First-principles data

r²SCAN gives FeCoB2 [Pmn21] a net moment of 1.31 μB per formula unit. LAK gives orthorhombic gadolinium scandium oxide (remark: other calculations of this phase find no net moment) a magnetic moment of 7.0 μB per formula unit. r²SCAN predicts that hexagonal BeIrLaH2 [P63/mmc] has a total magnetic moment per formula unit of 0.00 μB. r2SCAN+rVV10 predicts that tetragonal InHfPo [P4/nmm] has a net moment of 0.00 μB/formula unit. r2SCAN+rVV10 predicts that tetragonal ZnCuCaSi2 [I-4m2] has a total spin moment per formula unit of 0.00 μB. r²SCAN gives orthorhombic Ni3PtCo2Fe4 [Amm2] (remark: another spin order may be lower) a magnetic moment per formula unit of 17.76 μB. GGA-PBE gives orthorhombic Ni2Sr3O5 [Immm] (remark: other calculations of this phase find no net moment) a total spin moment of 0.74 μB/formula unit. MS2 gives hexagonal TiCo6SiGe5 [P6mm] (remark: another spin order may be lower) a net moment of 0.86 μB/formula unit. r²SCAN predicts that Os8Al4Ge3Si6 [C2/c] has a magnetic moment per formula unit of 0.00 μB. rev-vdW-DF2 predicts that rhombohedral NH4GeI3 [R3m] has a total magnetic moment per formula unit of 0.00 μB. r²SCAN gives orthorhombic Pd4NiFe [Cmmm] a magnetic moment of 5.53 μB per formula unit. r²SCAN gives Tl2Ge2Se3 [R-3m] a total magnetic moment per formula unit of 0.00 μB. r²SCAN gives Hf3TiN2 [Amm2] a total magnetic moment of 0.00 μB/formula unit. HSEsol gives monoclinic WBr2Cl4 [C2/m] a magnetic moment of 0.00 μB per formula unit. r²SCAN gives hexagonal lithium fluoride [P63/mmc] a magnetic moment of 0.00 μB per formula unit. r²SCAN gives tetragonal Li6AsF3 [P4/nmm] a total spin moment of 0.00 μB per formula unit.